DFT results

When Rh2Mg4Ca (space group P42/mnm) is calculated with r2SCAN, the distance to the convex hull is 83 meV/atom, the E_coh is 3.15 eV per atom, the density of states at the Fermi level is 0.34 per eV per atom, the band-structure Sommerfeld coefficient γ_band is 5.67 mJ/(mol K²) and the density is 4.05 g cm⁻³. When Ni16Co13 (space group I-43m) is calculated with r2SCAN, the distance to the convex hull is 83 meV/atom, the E_coh is 4.63 eV per atom, the density of states at the Fermi level is 0.83 per eV per atom, the band-structure Sommerfeld coefficient γ_band is 56.5 mJ/(mol K²) and the density is 9.04 g cm⁻³. When AgPd3B (space group Amm2) is calculated with r2SCAN, the distance to the convex hull is 53 meV/atom, the E_coh is 4.44 eV per atom, the density of states at the Fermi level is 0.31 per eV per atom, the band-structure Sommerfeld coefficient γ_band is 3.70 mJ/(mol K²) and the density is 10.26 g cm⁻³. We ran r2SCAN on Cu4Pd3Ni (space group P4/mmm) and found that its distance to the convex hull is 44 meV/atom, its E_coh is 4.13 eV per atom, its density of states at the Fermi level is 0.51 per eV per atom, its band-structure Sommerfeld coefficient γ_band is 9.60 mJ/(mol K²) and its density is 10.35 g cm⁻³. When Zn5CoZr6 (space group Immm) is calculated with r2SCAN, the distance to the convex hull is 14 meV/atom, the E_coh is 4.16 eV per atom, the density of states at the Fermi level is 0.53 per eV per atom, the band-structure Sommerfeld coefficient γ_band is 15.1 mJ/(mol K²) and the density is 7.13 g cm⁻³. We ran r2SCAN on Cu4AgAu5 (space group P4/mmm) and found that its distance to the convex hull is 0.0 meV/atom, its E_coh is 3.62 eV per atom, its density of states at the Fermi level is 0.28 per eV per atom, its band-structure Sommerfeld coefficient γ_band is 6.7 mJ/(mol K²), its density is 14.82 g cm⁻³ and its formation energy per atom including spin-orbit coupling is -0.071 eV per atom. When SnCrO2 (space group P63/mmc) is calculated with r2SCAN+U, the distance to the convex hull is 96 meV/atom, the density of states at the Fermi level is 0.09 per eV per atom, the band-structure Sommerfeld coefficient γ_band is 0.84 mJ/(mol K²), the density is 6.33 g cm⁻³ and the formation energy per atom including spin-orbit coupling is -1.753 eV per atom. We ran r2SCAN on Al2Pd4Y3 (space group C2/m) and found that its distance to the convex hull is 42 meV/atom, its E_coh is 4.89 eV per atom, its density of states at the Fermi level is 0.54 per eV per atom, its band-structure Sommerfeld coefficient γ_band is 11.34 mJ/(mol K²) and its density is 6.77 g cm⁻³. We ran r2SCAN on Al5Ag3 (space group Amm2) and found that its distance to the convex hull is 38 meV/atom, its E_coh is 3.32 eV per atom, its density of states at the Fermi level is 0.31 per eV per atom, its band-structure Sommerfeld coefficient γ_band is 5.92 mJ/(mol K²) and its density is 5.81 g cm⁻³. When Sn2In3Ag (space group Cmmm) is calculated with r2SCAN, the distance to the convex hull is 135 meV/atom, the E_coh is 2.66 eV per atom, the density of states at the Fermi level is 0.41 per eV per atom, the band-structure Sommerfeld coefficient γ_band is 5.82 mJ/(mol K²), the density is 7.54 g cm⁻³ and the formation energy per atom including spin-orbit coupling is 0.105 eV per atom. When ScY2Ge2 (space group Immm) is calculated with r2SCAN, the distance to the convex hull is 88 meV/atom, the E_coh is 4.88 eV per atom, the density of states at the Fermi level is 0.42 per eV per atom, the band-structure Sommerfeld coefficient γ_band is 5.00 mJ/(mol K²) and the density is 5.27 g cm⁻³. We ran r2SCAN on NbV3Sn2C2 (space group P3m1) and found that its distance to the convex hull is 42 meV/atom, its E_coh is 5.68 eV per atom, its density of states at the Fermi level is 0.54 per eV per atom, its band-structure Sommerfeld coefficient γ_band is 10.16 mJ/(mol K²), its density is 7.47 g cm⁻³ and its formation energy per atom including spin-orbit coupling is -0.401 eV per atom. We ran r2SCAN on Fe3NiAs4 (space group Pm) and found that its distance to the convex hull is 32 meV/atom, its E_coh is 3.90 eV per atom, its density of states at the Fermi level is 0.23 per eV per atom, its band-structure Sommerfeld coefficient γ_band is 4.32 mJ/(mol K²) and its density is 7.77 g cm⁻³. When Cu7Zn5 (space group Cm) is calculated with r2SCAN, the distance to the convex hull is 26 meV/atom, the E_coh is 2.96 eV per atom, the density of states at the Fermi level is 0.27 per eV per atom, the band-structure Sommerfeld coefficient γ_band is 7.6 mJ/(mol K²) and the density is 8.67 g cm⁻³. We ran r2SCAN on AlRh6Sc5 (space group Immm) and found that its distance to the convex hull is 18 meV/atom, its E_coh is 5.78 eV per atom, its density of states at the Fermi level is 0.21 per eV per atom, its band-structure Sommerfeld coefficient γ_band is 6.0 mJ/(mol K²) and its density is 7.54 g cm⁻³. When Bi2InAg2 (space group P21/m) is calculated with r2SCAN+rVV10, the distance to the convex hull is 105 meV/atom, the E_coh is 2.75 eV per atom, the density of states at the Fermi level is 0.33 per eV per atom, the band-structure Sommerfeld coefficient γ_band is 3.90 mJ/(mol K²), the density is 9.97 g cm⁻³ and the formation energy per atom including spin-orbit coupling is 0.076 eV per atom. When CoFeHf2 (space group Fm-3m) is calculated with r2SCAN, the distance to the convex hull is 24 meV/atom, the E_coh is 5.81 eV per atom, the density of states at the Fermi level is 0.43 per eV per atom, the band-structure Sommerfeld coefficient γ_band is 4.04 mJ/(mol K²), the density is 12.49 g cm⁻³ and the formation energy per atom including spin-orbit coupling is -0.290 eV per atom. When CoCrAs (space group P-62m) is calculated with r2SCAN, the distance to the convex hull is 47 meV/atom, the E_coh is 3.92 eV per atom, the density of states at the Fermi level is 0.37 per eV per atom, the band-structure Sommerfeld coefficient γ_band is 2.61 mJ/(mol K²) and the density is 7.74 g cm⁻³. When InRh4La2Sb3 (space group P-4m2) is calculated with r2SCAN, the distance to the convex hull is 0.0 meV/atom, the E_coh is 4.88 eV per atom, the density of states at the Fermi level is 0.55 per eV per atom, the band-structure Sommerfeld coefficient γ_band is 13.0 mJ/(mol K²), the density is 8.95 g cm⁻³ and the formation energy per atom including spin-orbit coupling is -0.909 eV per atom. We ran r2SCAN on Ga2InCu2 (space group P63/mmc) and found that its distance to the convex hull is 62 meV/atom, its E_coh is 3.21 eV per atom, its density of states at the Fermi level is 0.36 per eV per atom, its band-structure Sommerfeld coefficient γ_band is 4.25 mJ/(mol K²) and its density is 7.45 g cm⁻³. When Ag3Mg7 (space group C2/m) is calculated with r2SCAN, the distance to the convex hull is 22 meV/atom, the E_coh is 2.18 eV per atom, the density of states at the Fermi level is 0.26 per eV per atom, the band-structure Sommerfeld coefficient γ_band is 6.1 mJ/(mol K²) and the density is 4.18 g cm⁻³. When Zn10Mg2Ca (space group Fmmm) is calculated with r2SCAN, the distance to the convex hull is 117 meV/atom, the E_coh is 1.65 eV per atom, the density of states at the Fermi level is 0.29 per eV per atom, the band-structure Sommerfeld coefficient γ_band is 9.0 mJ/(mol K²) and the density is 5.70 g cm⁻³. When Ga7Ni2La3 (space group R-3m) is calculated with r2SCAN, the distance to the convex hull is 113 meV/atom, the E_coh is 4.02 eV per atom, the density of states at the Fermi level is 0.45 per eV per atom, the band-structure Sommerfeld coefficient γ_band is 12.8 mJ/(mol K²) and the density is 7.43 g cm⁻³. When CoLaN3 (space group Cmmm) is calculated with r2SCAN, the distance to the convex hull is 63 meV/atom, the E_coh is 5.18 eV per atom, the density of states at the Fermi level is 0.19 per eV per atom, the band-structure Sommerfeld coefficient γ_band is 2.25 mJ/(mol K²) and the density is 6.17 g cm⁻³. When Ca2InSbP (space group P21/m) is calculated with r2SCAN+rVV10, the distance to the convex hull is 86 meV/atom, the E_coh is 3.62 eV per atom, the density of states at the Fermi level is 0.16 per eV per atom, the band-structure Sommerfeld coefficient γ_band is 1.85 mJ/(mol K²), the density is 4.39 g cm⁻³ and the formation energy per atom including spin-orbit coupling is -0.940 eV per atom. When Ti6CoPd5 (space group C2/m) is calculated with r2SCAN, the distance to the convex hull is 47 meV/atom, the E_coh is 4.93 eV per atom, the density of states at the Fermi level is 0.89 per eV per atom, the band-structure Sommerfeld coefficient γ_band is 25.1 mJ/(mol K²) and the density is 7.99 g cm⁻³. We ran r2SCAN on Ba2SrGa2Sn2 (space group Immm) and found that its distance to the convex hull is 26 meV/atom, its E_coh is 3.30 eV per atom, its density of states at the Fermi level is 0.29 per eV per atom, its band-structure Sommerfeld coefficient γ_band is 4.69 mJ/(mol K²), its density is 5.19 g cm⁻³ and its formation energy per atom including spin-orbit coupling is -0.717 eV per atom. When RhNiO2 (space group Pmmm) is calculated with r2SCAN+U, the distance to the convex hull is 176 meV/atom, the density of states at the Fermi level is 0.44 per eV per atom, the band-structure Sommerfeld coefficient γ_band is 4.12 mJ/(mol K²) and the density is 7.46 g cm⁻³. We ran r2SCAN on Pd2NiMg4 (space group R-3m) and found that its distance to the convex hull is 83 meV/atom, its E_coh is 3.21 eV per atom, its density of states at the Fermi level is 0.43 per eV per atom, its band-structure Sommerfeld coefficient γ_band is 7.07 mJ/(mol K²) and its density is 5.11 g cm⁻³. We ran r2SCAN on Pd2Sr3 (space group R-3) and found that its distance to the convex hull is 0.0 meV/atom, its E_coh is 3.25 eV per atom, its density of states at the Fermi level is 0.39 per eV per atom, its band-structure Sommerfeld coefficient γ_band is 4.55 mJ/(mol K²) and its density is 5.08 g cm⁻³. When UCu2S4 (space group Imma) is calculated with r2SCAN, the distance to the convex hull is 107 meV/atom, the E_coh is 4.44 eV per atom, the density of states at the Fermi level is 0.45 per eV per atom, the band-structure Sommerfeld coefficient γ_band is 7.49 mJ/(mol K²), the density is 5.93 g cm⁻³ and the formation energy per atom including spin-orbit coupling is -0.872 eV per atom. When VRhIr4 (space group Cmmm) is calculated with r2SCAN, the distance to the convex hull is 48 meV/atom, the E_coh is 6.77 eV per atom, the density of states at the Fermi level is 0.65 per eV per atom, the band-structure Sommerfeld coefficient γ_band is 9.18 mJ/(mol K²), the density is 18.41 g cm⁻³ and the formation energy per atom including spin-orbit coupling is -0.335 eV per atom.